Simulation summary

crystal	space group	functional	conventional cell volume [Å³]	number of atoms in the cell	volume per atom [Å³]
MnFeB8	P2/m	PBEsol	70.69	10	7.069